Simulation summary

Calculations on tetragonal TiNiIr2 (P4/mmm, tetragonal) with r²SCAN, quasi-harmonic to first order, at constant pressure, with the electrons' part, if any yield a heat capacity at constant pressure at 300 K by r2SCAN of 96.0 J/(mol K). Calculations on amorphous Se52As29Ge10In9 with r²SCAN+rVV10 (remark: a learned potential made the glass) yield a vibrational entropy at 300 K of 4.91 k_B per atom and a zero-point energy of 26.5 meV/atom. With PBEsol+DMFT, we obtain for MoSi2-type Ti2Pd (I4/mmm) an electronic heat capacity coefficient γ of 5.148 mJ/(mol K²). Calculations on orthorhombic NiSnS (Pca21, orthorhombic) with r²SCAN yield an energy above hull of 6 meV/atom, a cohesive energy of 4.04 eV/atom, a states at Fermi level of 0.10 per eV per atom, an unenhanced Sommerfeld coefficient of 0.69 mJ/(mol K²), a density of 6.81 g/cm³ and a formation energy with spin-orbit coupling of -0.413 eV/atom. With r²SCAN+rVV10, we obtain for rhombohedral V2CS2 (R-3m, rhombohedral) an energy above hull of 187 meV/atom, a cohesive energy of 5.63 eV/atom, a states at Fermi level of 0.31 per eV per atom, an unenhanced Sommerfeld coefficient of 3.70 mJ/(mol K²) and a density of 4.32 g/cm³. Calculations on gallium antimonide (GaSb) (at 4 GPa) with GGA-PBEsol yield a mean linear thermal expansion coefficient at 300 K of 3.314 10⁻⁶/K, a mean Grüneisen parameter at 300 K of 0.479, a heat capacity at constant pressure at 300 K of 47.24 J/(mol K) and an entropy at 298.15 K of 75.56 J/(mol K). When GaSb (F-43m) at ambient pressure is measured, the Grüneisen parameter is 0.75 (high-temperature value, thermal expansion), the heat capacity is 11.6 cal/(mol K) (298 K, calorimetry) and the standard entropy is 18.18 cal/(mol K) (298.15 K). When GaSb (cubic, F-43m) at ambient pressure is measured, the linear thermal expansion coefficient is 6.1 10⁻⁶/K (single crystal, 300 K). Calculations on rhombohedral MoSiP3O11 (R-3c, rhombohedral) with r²SCAN+U yield an isochoric heat capacity (50 K) of 34 J/(mol K), an isochoric heat capacity (100 K) of 91 J/(mol K), an isochoric heat capacity (200 K) of 182 J/(mol K), an isochoric heat capacity (298 K) of 243 J/(mol K), an isochoric heat capacity (600 K) of 334 J/(mol K) and an isochoric heat capacity (1000 K) of 371 J/(mol K). Calculations on CaLaNi2Pt6B2 (Cmmm) with r²SCAN yield an energy above hull of 109 meV/atom, a cohesive energy of 5.82 eV/atom, a states at Fermi level of 0.45 per eV per atom, an unenhanced Sommerfeld coefficient of 12.6 mJ/(mol K²), a density of 13.11 g/cm³ and a formation energy with spin-orbit coupling of -0.653 eV/atom.